formula & space group & system & experimental value & method & result \\
\hline
CuInHfS4 (copper indium hafnium sulfide) & Imma & at T = 300 K & - & r2SCAN & lattice thermal conductivity along the a axis within a single 100 nm grain 2.3 W/(m K); b-axis κ_ph within one 100 nm crystallite 1.7 W/(m K); intragrain lattice thermal conductivity along c for a grain size of 100 nm 1.5 W/(m K) \\
MnMoN2 (manganese molybdenum nitride) & Pbcm & - & - & r2SCAN shifted to the HSE06 gap & refractive index along the a axis at 589 nm 4.89; n (E ∥ b, λ = 589 nm) 4.87; refractive index along the c axis at 589 nm 4.31 \\
rock-salt strontium monosulfide & - & - & zone-centre TO phonon = 194 cm⁻¹ (NaCl type) & r2SCAN-L & TO phonon wavenumber at the Brillouin zone centre 188 cm-1 \\
ZrNbO4 (zirconium niobium oxide) & C2/m & (100)-oriented surface, O termination above Nb, O and O, from the bulk band edges & - & HSE06 & valence band maximum below the vacuum level 4.9 eV \\